1. Sn4Sr3Te7 in No. 146: r2SCAN+rVV10 volume 34.4 Å³ per atom
2. NbAlK2O5 in No. 187: DFT (r2SCAN) formation energy per atom -2.75 eV per atom
3. AlScN2 in No. 115, biaxially strained by +0.75% in the (100) plane: HSEsol computed Eg 3.34 eV
4. InBPSb in No. 160, (0001) in-plane biaxial strain of +3%, no out-of-plane cell relaxation: DFT-PBEsol mean distance to the closest neighbouring atom 2.219 Å, shortest P–X distance (X in the first shell) 1.960 Å, distance from phosphorus to the furthest atom in its first coordination sphere 1.960 Å
5. NbTlOF4 in No. 14: r2SCAN+rVV10 volume 15.9 Å³ per atom
6. BaMgSi in Pnma: hybrid DFT (HSE06) computed Eg 0.35 eV
7. TiSiC2 in No. 160, biaxially strained by +2% in the (0001) plane: DFT-PBEsol out-of-plane strain normal to (0001) -1.115 %
8. Ra2P2S6 in No. 2: r2SCAN+rVV10 volume 26.0 Å³ per atom
9. Zn6V in No. 12: DFT (r2SCAN) maximum magnetic moment on an individual atom 2.11 Bohr magnetons, volume magnetization μ0M 0.00 T, absolute spin polarisation at the Fermi level 0.0 %
10. GaLu3O6 in No. 148: PBE0 computed largest Eg near the Fermi energy 6.356 eV, computed HOMO-LUMO energy gap ΔEHL 6.356 eV
11. Pb3CaF8 in No. 221: DD-RSH-CAM with spin-orbit coupling computed difference between the lowest direct and fundamental band gaps (E_dir − Eg) in DD-RSH-CAM 0.17 eV
12. TcI2Cl2 in No. 13: DFT (r2SCAN) density 4.06 g/cm³, decomposition energy (negative if stable) 10 meV atom⁻¹, crystal binding energy relative to isolated atoms 2.87 eV per atom